First-principles data

According to r2SCAN, Ti₄ZnN₂ (R3̄m, No. 166) (remark: the magnetic order is undecided) has a total magnetic moment per atom of 0.08 Bohr magnetons per atom.

At the r2SCAN+rVV10 level, V₃S(100) on an AlSb(110) substrate shows a closest atomic contact across the interface of 2.32 Å and a potential step due to the interface dipole of -0.54 eV.